DFT results

HSE gives a defect pair of silicon-site arsenic and germanium-site boron (AsSi–BGe) in zinc-blende SiGe in F-43m (alloy with ordered site occupancy) (remark: shallow levels aren't counted) a sole stable charge state q of 0 e. HSE predicts that a defect pair of indium-site magnesium and phosphorus-site sulfur (MgIn–SP) in ZB indium monophosphide (remark: shallow levels aren't counted) has a sole stable charge state q of 0 e.